First-principles data

Crystal  Space group  Case  Method  Remark  Result
Zn2Mg2S3Te  R3m, rhombohedral  +0.75% biaxial strain in the (0001) plane  HSE06 hybrid DFT  without LO-TO splitting  highest-frequency Γ mode without LO–TO splitting 392 1/cm
SnMnTl2Te4  I-42m, tetragonal  -  r2SCAN meta-GGA  -  crystallographic density Dx 6.80 g/cm³; signed distance to the hull of all other phases (positive above) -4 meV per atom; cohesive energy Ec 2.87 eV atom⁻¹